Crystal	Symmetry	Method	Wavenumber of the lowest-lying optical phonon at the Brillouin zone centre (negative if imaginary) [cm⁻¹]	Mean linear expansion coefficient α at room temperature [ppm/K]	Grüneisen coefficient at a temperature of 300 K	Cp at room temperature [J/(mol K)]	Entropy at 298.15 K [J/(mol K)]
Sr-Mg-Sn compound SrMgSn	#62	DFT-PBEsol	57.95	16.11	1.378	73.44	118.35
Mo-Pt-Ni compound Mo2PtNi	#47	DFT-PBEsol	122.6	7.718	2.259	98.04	131.04